First-principles data

When TaNb2VN4 (space group Pmm2) is calculated with PET-OMAD-S (machine-learned potential), the unit cell volume is 81.06 Å³, the number of atoms in the cell is 8 and the volume per atom is 10.13 Å³.